DFT results

Q: What does DFT (r2SCAN) give for In₃Mg₄Ni₂ [C2/m, no. 12]?
A: The wavelength (dip in reflectance) is 570 nm and the reflectance (dip in reflectance) is 56 %.

Q: What does DFT (r2SCAN) give for AlRu₂Si [Fm-3m, no. 225]?
A: The wavelength (dip in reflectance) is 680 nm and the reflectance (dip in reflectance) is 15 %.

Q: What does DFT (r2SCAN) give for Au₄BiLa₂Zn [P-3m1, no. 164]?
A: The wavelength (dip in reflectance) is 720 nm and the reflectance (dip in reflectance) is 51 %.

Task: estimate the DFT (r2SCAN) result for RaMgSi [P4/nmm].
Answer: wavelength (dip in reflectance) 420 nm and reflectance (dip in reflectance) 46 %

Task: estimate the DFT (r2SCAN) result for Au₂BaCaGa₂ [P-3m1, no. 164].
Answer: wavelength (dip in reflectance) 630 nm and reflectance (dip in reflectance) 57 %

Task: estimate the DFT (r2SCAN) result for AgAs₂BaLi [I-4m2, no. 119].
Answer: wavelength (dip in reflectance) 440 nm and reflectance (dip in reflectance) 34 %

Q: What does DFT (r2SCAN) give for B₂GeMo₅ [I4/mcm, no. 140]?
A: The wavelength (dip in reflectance) is 410 nm and the reflectance (dip in reflectance) is 45 %.

Q: What does DFT (r2SCAN) give for CoDySi₂ [Cmcm, no. 63]?
A: The wavelength (dip in reflectance) is 580 nm and the reflectance (dip in reflectance) is 38 %.